Simulation summary

According to AM05, ZrNbAl₆ (C2/m) has a unit cell volume (Z = 2) of 262.4 Å³.

At the PBE level, ScNbCo₂Sb₂ (R3m) shows a conventional cell volume (hexagonal axes) of 328.4 Å³ and a number of atoms in the cell of 18.

At the HISS level, KGaGeSe₃S (P1) shows a unit cell volume of 201.2 Å³ and a number of formula units Z of 1.

At the r2SCAN level, SrNiPt₂Ga₄ (R3̄m) shows a unit cell volume (hexagonal axes, 24 atoms) of 430.1 Å³.

According to PBEsol, anatase-type SnO₂ has a unit-cell volume (Z = 4) of 165.1 Å³.

According to r2SCAN+rVV10, BiIn3Te2 (I4/mmm) has a volume of the conventional unit cell of 357.5 Å³, a number of formula units Z of 2 and a volume per atom of 29.79 Å³.

According to r2SCAN, TaNi₅ (C2/m) has a unit cell volume (Z = 2) of 137.8 Å³ and a volume per atom of 11.48 Å³.

According to r2SCAN, YReCo₄ (F4̄3m) has a volume of the unit cell of 330.2 Å³ and a number of atoms in the cell of 24.

According to SevenNet-0 (machine-learned potential), Sc₃AlO₆ (R3) has a unit cell volume (hexagonal axes, Z = 3) of 332.2 Å³.

At the r2SCAN+U level, Sr₁₆HgCo₇Te₈O₄₈ (P1̄) shows a cell volume (Z = 1) of 1027 Å³ and a volume per atom of 12.84 Å³.

At the TM level, Hf₄PdCu (P4/mmm) shows a cell volume V of 111.3 Å³ and a number of atoms in the cell of 6.

At the r2SCAN level, GaNb₃N₆ (F222) shows a unit cell volume (80 atoms) of 876.8 Å³.

According to PET-OMat-S (machine-learned potential), Sr₂TiRuO₆ (I4/mmm) has a unit cell volume (20 atoms) of 246.3 Å³ and a volume per atom of 12.32 Å³.

According to AM05, Ag2Cu (I4/mcm) has a conventional cell volume (12 atoms) of 184.0 Å³.

According to SevenNet-0 (machine-learned potential), Na₃TaS₄ (I4̄2m) has a unit cell volume (16 atoms) of 461.2 Å³.

At the PET-OMat-S (machine-learned potential) level, InBAsSb (Pmm2) (remark: doubtful: it relaxed to a cell whose proportions differ from the given one's by over 8%) shows a unit cell volume (Z = 1) of 93.40 Å³.

At the r2SCAN level, TiW3N4 (P-6m2) shows a unit cell volume of 79.82 Å³ and a number of formula units Z of 1.

According to PBEsol, CsRb₂Ir₃Se₆ (Cm) has a volume of the conventional unit cell of 576.7 Å³ and a number of formula units Z of 2.

According to r2SCAN+rVV10, Ag₃P₂S₈ (P3̄m1) has a unit cell volume of 319.8 Å³, a number of formula units Z of 1 and a volume per atom of 24.60 Å³.

According to r2SCAN, Al2In3P3Sb2 (Cm) has a volume of the conventional unit cell of 537.5 Å³, a number of atoms in the cell of 20 and a volume per atom of 26.87 Å³.

According to PET-MAD-S 1.6 (machine-learned potential), Rb₂PbCdBr₆ (P4/mmm) has a unit cell volume (Z = 1) of 376.6 Å³.

According to r2SCANh, scheelite-type PbWO₄ has a volume of the conventional unit cell (24 atoms) of 359.8 Å³ and a volume per atom of 14.99 Å³.

According to r2SCAN+D3(BJ)-ATM, BaZrP2O8 (P-3m1) has a unit cell volume of 179.9 Å³, a number of formula units Z of 1 and a volume per atom of 14.99 Å³.

At the PET-OMAD-S (machine-learned potential) level, CdSb₂ (I4₁22) shows a unit cell volume of 366.8 Å³ and a number of formula units Z of 4.

At the PET-MAD-S 1.6 (machine-learned potential) level, WAlO₄ (Cmmm) shows a unit cell volume (12 atoms) of 119.1 Å³.

At the PBEsol level, B₂Al₃As₄Sb (Imm2) shows a unit cell volume of 400.7 Å³ and a number of formula units Z of 2.

According to SevenNet-l3i5 (machine-learned potential), M'-GdTaO₄ has a conventional cell volume of 155.7 Å³ and a number of formula units Z of 2.

At the r2SCAN level, Sc₂RuAl (P4/mmm) shows a conventional cell volume (4 atoms) of 70.60 Å³.

At the MACE-MPA-0 (machine-learned potential) level, Ti₃Cu₂Ru (Pmmn) shows a volume of the conventional unit cell of 174.9 Å³ and a number of formula units Z of 2.

According to r2SCAN, Y6CTe3S2 (C2/m) has a cell volume (Z = 2) of 581.5 Å³ and a volume per atom of 24.23 Å³.

According to LDA, K₃LiNb₄O₁₂ (R3m) has a conventional cell volume (hexagonal axes, 60 atoms) of 741.4 Å³.

At the r2SCAN+rVV10 level, Ba₂MgIn₂Se₆ (C2/m) shows a volume of the conventional unit cell (Z = 2) of 628.8 Å³.